{"compound": "YAl2N3", "space_group": "Cmc21, no. 36", "method": "PET-OMat-S (machine-learned potential)", "conventional cell volume (Z = 4) [Å³]": 302.8, "volume per atom [Å³]": 12.62}
{"compound": "TaIr3Al2", "space_group": "P4/mmm, no. 123", "method": "PBEsol", "unit cell volume [Å³]": 84.54, "number of formula units Z": 1, "volume per atom [Å³]": 14.09}